DFT results

Q: What does PBEsol give for ZnPdLa2 (#123)?
A: The cell volume V is 97.45 Å³ and the number of formula units Z is 1.

Task: estimate the r2SCAN+rVV10 result for Hf3AsSe2 (#189).
Answer: volume of the unit cell 115.9 Å³, number of formula units Z 1 and volume per atom 19.32 Å³

Q: What does vdW-DF give for Au2AgRbSe2 (#12) (remark: doubtful: it relaxed to a cell whose proportions differ from the given one's by over 8%)?
A: The conventional cell volume is 372.8 Å³ and the number of atoms in the cell is 12.

Q: What does r2SCAN give for Al5N2P3 (R3m)?
A: The conventional cell volume (hexagonal axes) is 484.2 Å³ and the number of formula units Z is 3.